Computed values

CdNi2O4 in I41/amd, #141 by r2SCAN meta-GGA => unit-cell volume (28 atoms) 304.6 Å³
CsCl3 in R-3m, #166 by MACE-MPA-0 (machine-learned potential) => unit cell volume (hexagonal axes) 422.7 Å³, number of formula units Z 3, volume per atom 35.22 Å³
orthorhombic palladium diselenide in Pbca, #61 by GGA-PBEsol => unit cell volume (12 atoms) 232.8 Å³
Sr2Ni2Zn3 in C2/m by r2SCAN meta-GGA => conventional cell volume 279.2 Å³, number of atoms in the cell 14
B1 aluminum nitride by r2SCAN meta-GGA => unit cell volume (8 atoms) 65.68 Å³, volume per atom 8.210 Å³
GaSb3N4 in P-43m, #215 by GGA-PBE => unit cell volume 137.0 Å³, number of atoms in the cell 8
Ca2OsH6 in Fm-3m, #225 by MACE-MPA-0 (machine-learned potential) => unit cell volume 383.1 Å³, number of formula units Z 4, volume per atom 10.64 Å³
LaGe2 (lanthanum digermanide) in P6/mmm, #191 by PET-OMAD-S (machine-learned potential) => unit cell volume (3 atoms) 70.10 Å³
Hf4C3N in Pm-3m, #221 by r2SCAN meta-GGA => conventional cell volume (Z = 1) 98.00 Å³
P4O7S in P-1 by r²SCAN+rVV10 => cell volume V 361.0 Å³, number of atoms in the cell 24
GaB2As3 in Imm2, #44 by r2SCAN meta-GGA => volume of the unit cell 196.4 Å³, number of formula units Z 2
Nb3GeC2 in P63/mmc, #194 by r2SCAN meta-GGA => cell volume 159.4 Å³, number of formula units Z 2
Ru2O5 in C2/c, #15 by PBE0 => unit-cell volume (28 atoms) 295.1 Å³
V2Mo2O11 in P-1, #2 by r²SCAN+U => unit cell volume 201.6 Å³, number of formula units Z 1
Au4Ga3P3 in P3m1, #156 by PET-OMAD-S (machine-learned potential) => unit cell volume 181.7 Å³, number of formula units Z 1
Mg2Hg4Se5Te in P3m1, #156 by SG4 => cell volume (12 atoms) 347.7 Å³, volume per atom 28.97 Å³
Hf3MoN6 in Cmc21, #36 by r2SCAN meta-GGA => cell volume V 484.4 Å³, number of atoms in the cell 40, volume per atom 12.11 Å³
SrRu2O4 in I41/amd, #141 by r2SCAN meta-GGA => unit cell volume 409.9 Å³, number of atoms in the cell 28, volume per atom 14.64 Å³
AgPO3 (silver metaphosphate) in Fd-3m, #227 by GGA-PBE => unit cell volume 801.8 Å³, number of formula units Z 16
In3WO3F3 in R3 by r2SCAN meta-GGA => unit-cell volume (hexagonal axes, Z = 3) 521.9 Å³
HfTi4N5 in Immm, #71 by GGA-PBE => unit cell volume 201.5 Å³, number of formula units Z 2
delta-vanadium nitride by GGA-PBEsol => unit cell volume 68.27 Å³, number of atoms in the cell 8
beta-lead dioxide by BLYP => volume of the unit cell 92.88 Å³, number of atoms in the cell 6, volume per atom 15.48 Å³
Cr7Si in Pm-3, #200 by DFT-LDA => volume of the unit cell (8 atoms) 87.64 Å³
Tl3AsS4 in Pnma, #62 by HSE06 hybrid DFT => volume of the unit cell 957.4 Å³, number of atoms in the cell 32
SrZn2GaGe in Fmm2, #42 by vdW-DF3-opt2 => volume of the unit cell (20 atoms) 397.0 Å³, volume per atom 19.85 Å³
GeS2 (germanium disulfide) in P41212, #92 by HSE06 hybrid DFT => unit-cell volume 292.9 Å³, number of formula units Z 4, volume per atom 24.41 Å³
In4PAsSb2 in C2 by SevenNet-0 (machine-learned potential) => volume of the conventional unit cell (16 atoms) 513.2 Å³
Al2SeSTe in Cc, #9 by SevenNet-0 (machine-learned potential) => cell volume 565.4 Å³, number of atoms in the cell 20
Sb4Se3S3 in P2/m by r²SCAN+rVV10 => cell volume V 257.9 Å³, number of formula units Z 1, volume per atom 25.79 Å³
Mn2Fe3Al4 in I4/mmm by r2SCAN meta-GGA => volume of the conventional unit cell (Z = 2) 233.6 Å³, volume per atom 12.98 Å³
Rh3B in Pnma, #62 by r2SCAN meta-GGA => unit cell volume (Z = 4) 190.2 Å³